rhombohedral F₃LiMn in R3 was studied in DFT (r2SCAN), where its maximum atomic magnetic moment μ_max equals 4.20 μ_B, its Js equals 0.52 T and its energy by which FM order is favored over the best competing order equals -12.3 meV per magnetic atom.

hexagonal Co₁₃Gd₃Ni₂ in P6/mmm was studied in DFT (r2SCAN), where its maximum atomic magnetic moment μ_max equals 7.28 μ_B, its Js equals 0.00 T, its absolute value of the spin polarization at EF equals 74 % and its energy by which FM order is favored over the best competing order equals -58 meV per magnetic atom.

monoclinic FeLiNiO₄ in P2/m was studied in DFT (r2SCAN), where its maximum atomic magnetic moment μ_max equals 3.91 μ_B, its Js equals 0.00 T and its energy by which FM order is favored over the best competing order equals -14 meV per magnetic atom.

Within DFT (r2SCAN), CsLaOs2O7 in P4/mmm is found to have a maximum atomic magnetic moment μ_max of 0.97 μ_B, a Js of 0.00 T and an energy by which FM order is favored over the best competing order of -79 meV per magnetic atom.

Within DFT (r2SCAN), MgFeInTe4 in P3m1 is found to have a maximum atomic magnetic moment μ_max of 3.49 μ_B and a Js of 0.00 T.

Within r²SCAN+U, tetragonal CrF₄Rb in P4/mmm is found to have a maximum atomic magnetic moment μ_max of 2.37 μ_B, a Js of 0.00 T and an energy by which FM order is favored over the best competing order of -34 meV per magnetic atom.

cubic BeCo₂Si in Fm3̄m was studied in DFT (r2SCAN), where its maximum atomic magnetic moment μ_max equals 0.39 μ_B, its Js equals 0.00 T, its absolute value of the spin polarization at EF equals 0.0 % and its energy by which FM order is favored over the best competing order equals -10 meV per magnetic atom.

Within hybrid DFT (HSE06), cubic AgCs₂CuF₆ in Fm3̄m is found to have a maximum atomic magnetic moment μ_max of 1.25 μ_B, a Js of 0.00 T and an energy by which FM order is favored over the best competing order of -10 meV per magnetic atom.